Task: estimate the r2SCAN result for rhombohedral Mg₂GaSbO₆ (R3) (at 300 K).
Answer: 50% thermal conductivity accumulation frequency at 100 nm grain size 107 cm^-1 and 90% thermal conductivity accumulation frequency at 100 nm grain size 210 cm^-1

Q: What does r2SCAN+U give for monoclinic Ca₂MnRhO₆ (P2₁/m) (at 300 K)?
A: The 50% thermal conductivity accumulation frequency at 100 nm grain size is 106 cm^-1 and the 90% thermal conductivity accumulation frequency at 100 nm grain size is 250 cm^-1.